1. KLuSiS4 [P21]: r²SCAN shifted to the HSE06 gap direct absorption onset at α = 1 μm⁻¹ 4.26 eV, calculated absorption threshold measured from the band-gap energy 0.26 eV, direct absorption onset at α = 10 μm⁻¹ 4.74 eV, α at 589 nm (direct transitions only) 0.00 per μm, photovoltaic efficiency limit of a 0.5 μm film from direct optical transitions 0.0 %
2. RbKTe [Pnma]: r²SCAN+rVV10 shifted to the HSE06 gap direct absorption onset at α = 1 μm⁻¹ 2.87 eV, calculated absorption threshold measured from the band-gap energy 0.09 eV, direct absorption onset at α = 10 μm⁻¹ 3.77 eV, α at 589 nm (direct transitions only) 0.00 per μm, photovoltaic efficiency limit of a 0.5 μm film from direct optical transitions 6.3 %
3. ordered Rb0.2K0.8H [C2/m]: r²SCAN shifted to the HSE06 gap direct absorption onset at α = 1 μm⁻¹ 4.33 eV, calculated absorption threshold measured from the band-gap energy 0.01 eV, direct absorption onset at α = 10 μm⁻¹ 4.46 eV, α at 589 nm (direct transitions only) 0.00 per μm, photovoltaic efficiency limit of a 0.5 μm film from direct optical transitions 0.0 %
4. NaLi2AsS4 [I-42m]: r²SCAN shifted to the HSE06 gap direct absorption onset at α = 1 μm⁻¹ 3.67 eV, calculated absorption threshold measured from the band-gap energy 0.64 eV, direct absorption onset at α = 10 μm⁻¹ 3.96 eV, α at 589 nm (direct transitions only) 0.00 per μm, photovoltaic efficiency limit of a 0.5 μm film from direct optical transitions 0.9 %